At the r2SCAN level, a (114) slab of Hf4Al11Si in Pmmm (Hf4Al11Si termination above Hf4Al11Si) shows an E_surf of 1.34 J m⁻².
According to r2SCAN+rVV10, a (113) slab of CsLa4InTe4 in P2/m has an E_surf of 0.54 J m⁻².
At the LDA level, a (110) slab of LuPtSn in F-43m shows an E_surf of 1.40 J m⁻².
According to r2SCAN+rVV10, a (041) slab of CsPrGaPS2 in Cmcm has an E_surf of 0.50 J m⁻².
According to r2SCAN, a (102) slab of BeAl2C2 in P-4m2 (remark: may be polar) has an E_surf of 1.97 J m⁻².
According to r2SCAN+rVV10, a (010) slab of C9H10CeNO12 in P-1 (half a plane of H termination above H) has an E_surf of 0.39 J m⁻².
According to r2SCAN, the (01-11) surface of TiCrAs2 in P-3m1 has an E_surf of 1.24 J m⁻².
At the r2SCAN+rVV10 level, a (03-2) slab of Ag3Cu3P2S8 in P1 (remark: perhaps lowered by a distortion) shows an E_surf of 0.40 J m⁻².
According to r2SCAN, a (11-21) slab of CaNi3Al2 in P6/mmm (spin-unpolarized) has an E_surf of 1.63 J m⁻².
According to r2SCAN, a (211) slab of Cr2VBO6 in Pna21 (remark: may be polar) has an E_surf of 1.67 J m⁻².
At the r2SCAN level, a (110) slab of ZrAu2Ga in Fm-3m (slab thickness = 4.6 Å) shows an E_surf of 1.07 J m⁻².
At the r2SCAN level, a (001) slab of Ti2V2C3 in C2/m shows an E_surf of 2.54 J m⁻².
According to r2SCAN+U, a (11-2) slab of SrCoF5 in C2/c (F termination above F, F and Sr) has an E_surf of 0.44 J m⁻².
According to r2SCAN+D4, a (0001) slab of Y3N2 in R-3m has an E_surf of 1.12 J m⁻².
According to PBEsol, a (110) slab of FeAsTe in P21/c (slab thickness = 8.2 Å) (remark: doubtful) has an E_surf of 1.60 J m⁻².
According to r2SCAN, the (111) surface of Tc5BeSi2 in I4/mcm has an E_surf of 2.71 J m⁻².